Calculated properties

tetragonal CaRh2B2 (I4/mmm, tetragonal) / r²SCAN / L* 69 / CIE 1976 a* coordinate -1 / yellowness (b*) 9 / colour coordinate C* (CIELAB) 9
CuAu3 (I4/mmm) / r²SCAN / L* 82 / CIE 1976 a* coordinate 4 / yellowness (b*) 14 / colour coordinate C* (CIELAB) 14
monoclinic La6Os2PtBr3 (C2/m, monoclinic) / r2SCAN+rVV10 / L* 64 / CIE 1976 a* coordinate 3 / yellowness (b*) -5 / colour coordinate C* (CIELAB) 5
Sc2Mg3Ni2 (Cmmm) / r²SCAN / L* 84 / CIE 1976 a* coordinate -1 / yellowness (b*) 3 / colour coordinate C* (CIELAB) 3